| compound | symmetry | method | result |
|---|---|---|---|
| YRh | No. 62 | DFT (r2SCAN) | volume of the conventional unit cell 167.5 Å³; number of formula units Z 4 |
| Y₄As₂Se₃ | No. 164 | r2SCAN+D4 | volume of the conventional unit cell 242.5 Å³; number of atoms in the cell 9 |